Calculated properties

Ba2SnTiO6 (P4/mmm); PBEsol; cell volume (10 atoms): 133.8 Å³
Al2BiNdO6 (Imm2, #44); r²SCAN+rVV10; unit cell volume (20 atoms): 212.2 Å³; volume per atom: 10.61 Å³
Ni6CoFe (Cmcm, #63); PBEsol; unit cell volume (32 atoms): 336.2 Å³
GaInTe2 (I222, #23); MACE-MPA-0 (machine-learned potential); cell volume: 500.6 Å³; number of formula units Z: 4
CuAu-ordered GaInP2 (P-4m2, #115); PET-OMAD-S (machine-learned potential); unit cell volume: 90.68 Å³; number of formula units Z: 1
InTeAt (P2_1/c, #14); r²SCAN+rVV10; unit-cell volume: 485.5 Å³; number of formula units Z: 4; volume per atom: 40.46 Å³
TiRhP (F-43m); PBEsol; volume of the conventional unit cell (12 atoms): 184.4 Å³; volume per atom: 15.36 Å³
Ge3C (P-4m2, #115); PBEsol; unit cell volume (Z = 2): 134.9 Å³; volume per atom: 16.86 Å³
GeZrO3 (P4mm, #99); PBE; unit cell volume: 72.35 Å³; number of atoms in the cell: 5
strontium disulfide (SrS2) (I4/mcm, #140); r2SCAN; cell volume V (Z = 4): 288.5 Å³; volume per atom: 24.04 Å³
BiZnCaSb (I4/mmm, #139); LDA; conventional cell volume (16 atoms): 394.5 Å³
Ga4Mn5V (P4/mmm, #123); PET-OMat-S (machine-learned potential); volume of the conventional unit cell: 131.6 Å³; number of formula units Z: 1
lithium hydroxide chloride (Li2(OH)Cl) (P4mm, #99); r²SCAN+rVV10; unit-cell volume: 56.15 Å³; number of atoms in the cell: 5
GaAlSeSTe (Cc, #9); PBEsol; unit cell volume: 529.5 Å³; number of formula units Z: 4
Y3CuZn2Al3 (P-62m); BLYP; unit cell volume: 186.8 Å³; number of atoms in the cell: 9
Ga5CoHf (P4/mmm, #123); HISS; cell volume (Z = 1): 108.3 Å³